DFT results

## La10Sn3Te3 (space group P-62m)
DFT (r2SCAN) results
Vzz at the Sn nucleus: 6.10 ×10²¹ V/m²
EFG asymmetry parameter η at the Sn site: 0.70
Vzz at the Te nucleus: 2.33 ×10²¹ V/m²
EFG asymmetry parameter η at the Te site: 0.50